Simulation summary

non-crystalline Si$_{0.83}$Al$_{0.12}$Ta$_{0.05}$O$_{1.965}$
functional: DFT-r2SCAN
remark: a learned potential made the glass
ΔE$_{form}$: -2.916 eV atom⁻¹

K$_{2}$NiP$_{2}$ (Cmcm)
functional: DFT-HSE06
calculated smallest direct band-gap energy E$_{g}$,dir: 1.87 eV
calculated band gap in the presence of spin-orbit coupling: 1.85 eV

Al8GeO14 (Pmc21), (011) surface
functional: DFT-r2SCAN
remark: may be polar
γ$_{surf}$: 1.27 J/m2

SrPbSn2O6 (I-42m), +1.5% biaxial strain in the (100) plane
functional: DFT-HSE06
calculated direct band gap: 3.427 eV
median ħω of optical transitions: 8.932 eV
strain energy per atom: 5.244 meV/atom
direction-averaged in-plane stress σ$_{ip}$ (positive for tension): 4.319 GPa